{"formula": "rhombohedral yttrium arsenide (Y4As3)", "sg": "No. 166", "case": "under 4 GPa", "xc": "r2SCAN", "volume per atom [Å³ per atom]": 25.3}